Ca6Au5 in #71 by DFT-r2SCAN → unit-cell volume 561.2 Å³, number of atoms in the cell 22
r-boron nitride by DFT (LDA) → unit-cell volume (hexagonal axes, 6 atoms) 51.37 Å³, volume per atom 8.562 Å³